P-62m TaN(10-10) on top of Fd-3m MgAl2O4(111); r²SCAN+rVV10 (remark: this method failed a lab check: work of separation); work of separation (WoS): 4.20 J m⁻²
Ca2LaNaO4 (space group P2/m, monoclinic); r2SCAN meta-GGA; ΔE(VB1–VB2): 0.21 eV
InAsS3 (space group Pnma), Mg on In's site; r²SCAN+rVV10 with HSE06 band edges; (+/-) charge transition level above the VBM: 0.66 eV; (+/-) charge transition level below the CBM: 1.00 eV
Gd2Mg3PdRh2Y (space group Amm2, orthorhombic); r2SCAN meta-GGA; unscreened plasma frequency: 2.61 eV; rms electron group velocity at E_F: 2.76 ×10⁵ m/s; λ × ρ_0: 22.4 ×10⁻¹⁶ Ω m²; lowest Drude plasma frequency: 2.26 eV; plasma frequency along the direction where it is highest: 3.11 eV; product of resistivity and electron mean free path along the most favourable axis: 15.9 ×10⁻¹⁶ Ω m²
Ag2BeSnTe4 (space group I-4, tetragonal); HSE06 hybrid DFT; calculated band gap: 1.1 eV
BiCs3Se9U2 (space group P-3m1, trigonal); r²SCAN+rVV10; Cs 5p orbital occupancy per atom: 6.0; Cs 5p-band center vs. VBM (occupied states): -7.89 eV; Bi 6s orbital occupancy per atom: 1.9; Bi 6s-band center vs. VBM (occupied states): -10.83 eV; Bi 6p orbital occupancy per atom: 2.2; U 6d orbital occupancy per atom: 3.0
LaPdGe2 (space group Cmcm); r2SCAN meta-GGA; plasma frequency along the a axis: 5.0 eV; ω_p (E ∥ b): 3.0 eV; ħω_p,c: 4.9 eV
glassy Hf23.9Si9.3Al2.5O52.7N11.6; r2SCAN meta-GGA (remark: a learned potential made the glass); ε_s: 15.856
F2O3Te2(1-10) slab (space group P-1, triclinic), terminated by O over O and TeF, from the bulk band edges; HSE06 hybrid DFT; surface electron affinity: 2.6 eV
glassy antimony-selenium-sulfur (15 at.% Sb, 51 at.% Se and 34 at.% S); r²SCAN+rVV10 (remark: a learned potential made the glass); harmonic c_V at 500 K: 0.350 J/(g K); harmonic c_V at 600 K: 0.353 J/(g K)
LaIr₂Zn₂B (space group P4/mmm), neutral antisite zinc on the boron sublattice, 24-atom supercell, referenced to the pure elements; r²SCAN-L (remark: doubtful: it includes the strain energy of another functional's geometry); energy of formation: 2.2 eV
GeTe2 (space group I-42d, tetragonal); r2SCAN meta-GGA; Kurtz–Perry effective second-harmonic generation coefficient d_KP: 235 pm/V; largest second-harmonic generation d coefficient for all-parallel polarisations: 321 pm/V; Miller's ratio: 0.242 pm/V